NiAg₂GeSe₄ (space group Pmn2₁) by DFT (r2SCAN) => mean atomic volume 23.5 Å³/atom
Bi₂InBa (space group P4/mmm) by r2SCAN+rVV10 => density of states at the Fermi level with spin-orbit coupling 0.34 per eV per atom
NiCs₂F₆ (space group Fm-3m) by r2SCAN+U => CBM effective mass 9.90 m_e
NaCaAlIrO6 (space group P4/n), transition: Néel by HSE06 fit to orders, Monte Carlo => Néel temperature TN from a fit to HSE06 energies of magnetic orderings 145 K
MnCaTe₂ (space group P-3m1) by r2SCAN+rVV10 shifted to the HSE06 gap => ordinary refractive index at 589 nm 3.18, n (E ∥ c, λ = 589 nm) 3.19
Ti₂ZrHfO₈ (space group Pm) by DFT (LDA) (remark: doubtful: it includes the strain energy of another functional's geometry) => formation enthalpy -3.54 eV per atom
Ge₂SeTe (space group Pmn2₁) by r2SCAN+rVV10 => mean atomic volume 26.0 Å³/atom
GaTi₃C (space group Pm-3m), neutral Ga vacancy, 40-atom cell by DFT (PBEsol) => density of states N(E) averaged over approximately EF ± 0.4 eV 0.725 states/eV per atom
Al₂BiLaO₆ (space group Cmc2₁) by DD-RSH-CAM with spin-orbit coupling => computed band gap 4.67 eV
Cu₅AgCl₁₂ (space group P-1) by r2SCAN+U+rVV10 => Curie–Weiss temperature 30 K
Ba₂LiNaH₆ (space group Fm-3m) by DFT (r2SCAN) => mean atomic volume 13.9 Å³/atom
Ca₂RbCsSb₂ (space group P4mm) by MACE-MPA-0 (machine-learned potential) => polycrystalline shear modulus in the Voigt-Reuss-Hill approximation 10.46 GPa, polycrystalline Young's modulus (Hill) 26.53 GPa, C11 37.11 GPa, C12 7.86 GPa, C13 13.31 GPa, C33 28.40 GPa
InCr₂B₂ (space group Cmmm) by PBEsol+DMFT => maximum long-time d-shell magnetic moment in the paramagnetic phase 0.409 μB, largest instantaneous d-shell magnetic moment 1.959 μB, m*/m_band 1.401
VScP (space group P4/nmm), (1 0 0) facet, VScP-terminated, with VScP beneath by DFT (r2SCAN) => mean in-plane tensile surface stress 2.1 N/m
Nb₂CoO₆ (space group C2/m) by r2SCAN+U => shortest Nb–O distance 1.80 Å, shortest Co–O distance 1.99 Å
Sc₂CI₂ (space group P-3m1) by r2SCAN+rVV10 => formation enthalpy -1.10 eV per atom